Calculated properties

formula  symmetry  theory  result
Sr in a 800 nm thick Ga₂₁In₁₅N₃₆ layer doped to 4 × 10¹⁶ cm⁻³  -  VASP (PBE+U)  level above the valence edge 0.7318 eV; log10 of the dark current -19.1 A/cm²
Al₂LiSbO₆  No. 146  HSE06  volume 9.4 Å³ per atom
Li₂NaSb  No. 225  r2SCAN  formation energy -0.71 eV per atom
ordered In₀.₅Sc₀.₅N  No. 156  PET-MAD-S 1.6 (machine-learned potential)  volume 15.0 Å³ per atom